Formula; Symmetry; System; Functional; Remark; Result; experimental value
Rb6Au2ICl3; No. 12; -; r2SCAN+rVV10; -; "energy above hull 52 meV/atom; cohesive energy 2.96 eV/atom; density 4.05 g/cm³; formation energy with spin-orbit coupling -1.436 eV/atom"; -
CuLa2N2; No. 139; -; DFT (PBEsol); -; "elastic constant C33 248.6 GPa; elastic constant C44 47.05 GPa; Drude plasma energy (mean over directions) 3.982 eV; Drude plasma energy (in the basal plane) 4.158 eV; Drude plasma energy (along c) 3.604 eV; resistivity times mean free path, ρλ (mean over directions) 18.37 10⁻¹⁶ Ω m²"; -
Nb14RhPt; No. 65; -; DFT (r2SCAN); -; "states at Fermi level with spin-orbit coupling 0.82 per eV per atom; cohesive energy with spin-orbit coupling 6.39 eV/atom"; -
K4NiO4; No. 12; spins alternating (010) planes; DFT (r2SCAN); -; "largest spin moment on one atom 0.967 μB; energy relative to the ferromagnetic start 1.72 meV per Ni atom"; -
Hf3FeIr2; No. 123; -; PBEsol+DMFT; -; "largest lasting moment of a d shell in the paramagnet 0.949 μB; largest instantaneous moment of a d shell 1.848 μB; mass enhancement of the quasiparticles 1.858"; -
Ga2Se5; No. 12; -; DFT (r2SCAN); -; formation energy -0.5 eV per atom; -
MnNbOF5·4H2O; No. 4; -; r2SCAN+U+rVV10; -; "field gradient Vzz (Mn) 1.46 ×10²¹ V/m²; field gradient's asymmetry (Mn) 0.65; quadrupole coupling size (Mn) 11.7 MHz; highest NQR line (Mn) 3.27 MHz; field gradient Vzz (Nb) -12.5 ×10²¹ V/m²; field gradient's asymmetry (Nb) 0.11"; -
K3ScSb2O6; No. 164; at 300 K; DFT (r2SCAN); -; "lattice thermal conductivity within one 100 nm grain (a) 3.1 W/(m K); lattice thermal conductivity within one 100 nm grain (b) 3.1 W/(m K); lattice thermal conductivity within one 100 nm grain (c) 1.2 W/(m K)"; -
CaAg4Ga; No. 216; -; DFT (r2SCAN); -; "states at the Fermi level per eV per atom of its element (Ca 3d) 0.31; states at the Fermi level per eV per atom of its element (Ag 4d) 0.045; states at the Fermi level per eV per atom of its element (Ga 4s) 0.066; states at the Fermi level per eV per atom of its element (Ga 4p) 1.05"; -
beta-silicon nitride; -; -; hybrid DFT (HSE06); -; calculated least direct gap 6.01 eV; Si3N4 (γ, spinel, Fd-3m): band gap 5.05 eV (direct)
Ni2Ga2O5; No. 3; -; r2SCAN+U; -; formation energy -1.8 eV per atom; -
Li3Ce2USe6; No. 12; -; DFT (r2SCAN); -; "electron density of states mass 0.79 m_e; effective density of conduction states at 300 K 1.8e+19 per cm³; distance to the next conduction band of its spin 0.22 eV; distance to the conduction bottom of the other spin 0.32 eV; hole mass 8.5 m_e; hole density of states mass 8.9 m_e"; -
CaBiO3; No. 148; -; DFT (r2SCAN); -; "field gradient Vzz (Ca) 1.38 ×10²¹ V/m²; field gradient's asymmetry (Ca) 0.00; quadrupole coupling size (Ca) 1.36 MHz; highest NQR line (Ca) 0.291 MHz; field gradient Vzz (Bi) 5.79 ×10²¹ V/m²; field gradient's asymmetry (Bi) 0.00"; -
Pbcn BiVO4(010) on P-3m1 BaMg2P2(0001); -; -; r2SCAN+rVV10 with HSE06 band edges; -; valence offset (film less substrate) -2.82 eV; -
MgHgSn2As4; No. 82; antisite magnesium on the mercury sublattice, in the growth that favours it most; r2SCAN+rVV10 with HSE06 band edges; Its formation energy is below zero at every Fermi level, so either the crystal takes up this defect in bulk, or a competing phase that would limit it isn't listed; formation energy with Fermi level at valence band top (charge 0) -0.13 eV; -
Ca4InSi3; No. 25; -; DFT (r2SCAN); -; "absorption of a small sphere in water (400 to 700 nm) 13 μm²/μm³; absorption of a small sphere in water (700 to 1350 nm) 5.9 μm²/μm³"; -